Formula, Space group, Theory, Field gradient Vzz (Tl) [×10²¹ V/m²], Field gradient Vzz (Sn) [×10²¹ V/m²], Field gradient's asymmetry (Sn), Field gradient Vzz (Se) [×10²¹ V/m²], Field gradient's asymmetry (Se)
Tl2HgSnSe4, "I-42m, No. 121", r2SCAN+rVV10, -6.16, -1.44, 0.00, 23.4, 0.91